HSE06 hybrid DFT predicts that the random-alloy phase of Al$_{0.875}$Ti$_{0.125}$N (space group P6$_3$mc, no. 186) has a theoretical band-gap energy of 1.66 eV.
HSE06 hybrid DFT predicts that MgSrTe$_2$ (space group R-3m, no. 166) has a theoretical band-gap energy of 2.46 eV.
r2SCAN meta-GGA gives Nb4SiC3 (space group P63/mmc) a theoretical band-gap energy of 0.00 eV.
r2SCAN meta-GGA predicts that a (100)-oriented La$_2$Mg$_2$NSb$_2$ surface (space group I4/mmm, no. 139) (film thickness 9.1 Å) (remark: doubtful: the gap is so narrow that the bands may be crossed or inverted) has a theoretical band-gap energy of 0.06 eV.
r2SCANh predicts that ErPdBi (space group F-43m) (remark: 4f levels left out) has a theoretical band-gap energy of 0.28 eV.
HSE06 hybrid DFT predicts that BaNa$_2$O$_7$P$_2$ (space group R32, no. 155) has a theoretical band-gap energy of 5.79 eV.
HSE06 hybrid DFT gives Au$_2$Ba$_4$BiP (space group Pmmm, no. 47) (+3.38% [001]/[010] shear strain) a theoretical band-gap energy of 0.39 eV.
HSE06 hybrid DFT gives AuBi3O6 (space group P2/m) a theoretical band-gap energy of 2.41 eV.